First-principles data

According to DFT-r2SCAN, Mg2Ga9Al (space group P4/mmm) has a density of states at the Fermi level of 0.34 per eV per atom. According to r2SCAN+rVV10, averaged at 300 K, Ga3BN4 (space group Cm) has a direction-averaged hole mass of 0.79 m_0. At the r2SCAN+rVV10 level, Ta3TeBr7 (space group Cm) shows a volume per atom of 27.2 A^3/atom. According to DFT-PBEsol, RbCaSbI6 (space group P312) (biaxially strained by -0.75% in the (0001) plane) has a min. optical phonon freq. at Γ (imag. as negative) of 11.89 1/cm. According to r2SCAN+U+rVV10, CsMn2InBr6 (space group C2/c) has a net magnetic moment μ of 0.00 Bohr magnetons per atom. According to DFT-HSE06, Sr4Ti4O11 (space group Pmm2) has a calculated electronic band gap of 0.00 eV. At the r2SCAN+rVV10 level, a Tm(10-10)/cubic ZnS(100) junction shows a shortest interfacial contact distance of 2.67 Å and an interface dipole potential of -2.49 eV. According to DFT-r2SCAN, CaPd2As2 (space group P4/nmm) has a Bader volume averaged over Ca sites of 14.1 Å3, a Bader volume averaged over Pd sites of 20.0 Å3 and a Bader volume averaged over As sites of 20.7 Å3. According to r2SCAN+rVV10 with HSE06 band edges, Pm-3n W(110) on Pm-3m Ca3SnO(110) (remark: this method failed a lab check: a barrier's change between two metals on one substrate) has an E_c − E_F at the interface of 0.34 eV and an E_F − E_v at the interface of -0.10 eV. According to DFT-r2SCAN, La6Pd5Ag (space group Immm) has an unscreened Drude plasma energy of 4.62 eV, a minimum principal-axis bare plasma energy ħω_p,min of 4.19 eV, a lowest plasmon energy ħω_pl of 10.61 eV, a solar absorptance at zero transmittance of 45 %, a fraction of daylight transmitted by a 10-nm-thick film of 23 % and a hyperbolic bandwidth of 0.00 eV. According to DFT-r2SCAN, Mo3S4 (space group R-3) has a vibrational free energy at 50 K of 46 meV/atom, a vibrational free energy at 100 K of 44 meV/atom, a vibrational free energy at 200 K of 32 meV/atom, a vibrational free energy at 298 K of 10 meV/atom, a vibrational free energy at 600 K of -96 meV/atom and a vibrational free energy at 1000 K of -294 meV/atom. According to DFT-r2SCAN, Y3Ni2Ge4 (space group C2/m) has an EFG tensor eigenvalue V_zz for Ni of -2.00 ×10²¹ V/m², an EFG asymmetry parameter η at the Ni site of 0.73, a magnitude of C_Q(Ni) of 7.84 MHz and a highest zero-field quadrupole resonance frequency of the Ni nuclei of 4.25 MHz. According to r2SCAN+SOC, Cd substituting for Al in CoAl2 (space group P4/mmm) (1 in 16) has an average DOS within approximately ±0.4 eV of the Fermi level of 0.392 states/eV per atom. At the r2SCAN with HSE06 band edges level, the F_O defect in TlCd(NO2)3 (space group R3) (9b lattice site, (x, y, z) = (0.0, 0.77, 0.29), host decomposition phases as chemical reservoirs) (remark: further charges may be stable) shows a defect formation energy at mid-gap of 1.86 eV. According to r2SCAN+rVV10, RuBr3Cl (space group Cmcm) has a m_e* along b of 2.7 m_0, a m_e*[001] of 6.5 m_0 and a conduction-band effective mass along a of 12 m_0. At the r2SCAN+U level, RbKMnF6 (space group F-43m) shows an effective valence band density of states (300 K) of 3.2e+21 cm^-3, a splitting between the top valence band and the next same-spin band of 0.00 eV and an energy offset to the valence-band maximum of the other spin channel of 0.26 eV.